Compound; Symmetry; Case; Functional; Remark; Result
Ba6Ca5; Immm; -; r²SCAN; -; "maximum ρλ over the transport axes 95.3 ×10⁻¹⁶ Ω m²; spin polarisation of the current 4 %"
AgGaSn; No. 44; Mössbauer hyperfine parameters of 119Sn; r²SCAN; -; "Sn Mössbauer isomer shift with respect to CaSnO₃ or SnO₂ 2.44 mm/s; quadrupole splitting (QS) at the Sn site -0.44 mm/s; Vzz at the Sn nucleus 4.95 ×10²¹ V/m²; EFG asymmetry (Sn) 0.67"
NiRe2O8·4H2O; P-1; -; r²SCAN+U+rVV10; -; net magnetic moment μ 0.1 μB per atom
ordered Ba₀.₂₅Sr₀.₇₅CdSbBr; No. 6; -; PET-MAD-S 1.6 (machine-learned potential); doubtful; ΔH_mix relative to SrCdSbBr (R3̄m) and BaCdSbBr (R3̄m) -0.677 meV/atom
Mg₂Al₂S₅; No. 164; Hᵢ defect, at the chemical potential limit most favorable to the defect; r²SCAN+rVV10 with HSE06 band edges; -; energy of defect formation with the Fermi level at the gap centre 1.31 eV
LaMnSbO; No. 129; Mössbauer hyperfine parameters of 121Sb; r²SCAN; -; "chemical isomer shift of antimony with respect to InSb 1.31 mm/s; Sb quadrupole coupling constant 1.35 mm/s; Vzz at the Sb nucleus -3.08 ×10²¹ V/m²; EFG asymmetry (Sb) 0.00"
SrNi2P2; P4/nmm; -; r²SCAN; -; "Vzz at the Sr nucleus 0.56 ×10²¹ V/m²; EFG asymmetry (Sr) 0.00; absolute value of eQV_zz/h at the strontium nucleus 4.13 MHz; position of the highest-frequency peak in the strontium NQR spectrum 0.688 MHz"
tetragonal TaO₂ (100)/tetragonal WSi₂ (101) interface; -; -; r²SCAN+rVV10; -; "W_sep 1.49 J/m²; closest atomic contact across the interface 1.70 Å; V_CPD -0.71 eV"
Lu₂NiTiO₆; No. 148; -; r²SCAN+U; -; computed direct gap Eg^dir 3.43 eV
Er₂HfS₅; No. 62; V(S) defect, 8d site (0.1, 0.04, 0.66); HSE06; "further charges may be stable; 4f levels left out"; "(+/2+) charge transition level above the VBM 1.72 eV; (+/2+) charge transition level below the CBM 0.36 eV"
FeCH₃PO₃·H₂O; No. 4; -; r²SCAN+rVV10; -; "ratio of bulk to shear moduli (K/G) 2.33; longitudinal sound velocity 3.92 km/s; vt 2.05 km/s; vm 2.29 km/s; Debye characteristic temperature 321 K; κL,min 0.99 W/(m·K)"
ordered Sn₀.₅Ge₀.₅O₂; No. 109; Ge(Sn) defect; r²SCAN with HSE06 band edges; -; full width at half maximum of the emission band at 300 K for electron capture at charge +1 0.64 eV
Sr2IrAu3Sn4; P-4m2; -; r²SCAN; -; "spectral reflectance R(λ) at 450 nm 42 %; spectral reflectance R(λ) at 550 nm 52 %; spectral reflectance R(λ) at 633 nm 60 %; spectral reflectance R(λ) at 650 nm 61 %"
MnPt₆Sb; No. 123; -; r²SCAN; -; "elastic tensor component C11 298 GPa; elastic tensor component C12 183 GPa; elastic tensor component C13 180 GPa; elastic tensor component C33 280 GPa; elastic tensor component C44 69.1 GPa; elastic tensor component C66 84.8 GPa"
Sc₃MnZn₂; No. 123; -; r²SCAN; -; "plasma frequency ωp 3.36 eV; square root of the mean-square Fermi velocity 2.85 ×10⁵ m/s; interconnect figure of merit ρλ 13.8 ×10⁻¹⁶ Ω m²; minimum unscreened plasma frequency 1.81 eV; plasma frequency along the direction where it is highest 3.91 eV; resistivity–mean free path product along the best axis 10.6 ×10⁻¹⁶ Ω m²"
BaGa; No. 62; -; r²SCAN; -; "wavelength of the reflectance dip 720 nm; R_min at the reflectivity dip 45 %"